DFT results

| Compound | Symmetry | Method | Volume of the unit cell [Å³] | Number of formula units Z |
|---|---|---|---|---|
| KSnFI2 | P21/m | optB88-vdW | 322.3 | 2 |